First-principles data

ordered PtS₀.₅Se₁.₅ (P3m1, #156); LDA; cell volume V 113.7 Å³; number of atoms in the cell 6; volume per atom 18.94 Å³
GaSe (P-6m2); PBE+D3(BJ); cell volume V (Z = 4) 195.4 Å³
Ba3La4O9 (R3); PBEsol; cell volume V (hexagonal axes) 923.9 Å³; number of formula units Z 3; volume per atom 19.25 Å³
CSi₂ (C2/m, #12); r2SCAN; cell volume V 280.5 Å³; number of formula units Z 8
Y3NiZn2Al3 (P-62m); MS-B86bl; cell volume V 177.4 Å³; number of atoms in the cell 9
CoSnCl2F4 (P-1); r2SCAN (remark: doubtful: it relaxed to a cell whose proportions differ from the given one's by over 8%); cell volume V (Z = 1) 146.7 Å³
Fe₃Ni₂₄AlSi₄ (Pm3̄m, #221); r2SCAN; cell volume V 340.8 Å³; number of atoms in the cell 32
Ni2SbTe2 (P63/mmc); r2SCAN; cell volume V 217.4 Å³; number of formula units Z 2
Ba₄Sb₃AsO₁₄ (C2/m, #12); PBEsol; cell volume V 629.3 Å³; number of formula units Z 2
Na2TaW5N8 (P-6m2); r2SCAN; cell volume V (16 atoms) 168.6 Å³
GeS3 (C2); r2SCAN+rVV10; cell volume V (160 atoms) 3885 Å³; volume per atom 24.28 Å³
stannite Cu₂CdSnSe₄ (I4̄2m, #121); r2SCANh; cell volume V (Z = 2) 391.4 Å³; volume per atom 24.46 Å³